| Formula | Space group | Theory | Result |
|---|---|---|---|
| Ca₅Au₂Ga | I4/mcm | DFT (r2SCAN) | unit-cell volume 904.0 Å³; number of formula units Z 4; volume per atom 28.25 Å³ |
| CoZn | Pm-3m | DFT (PBEsol) | unit-cell volume 22.61 Å³; number of atoms in the cell 2 |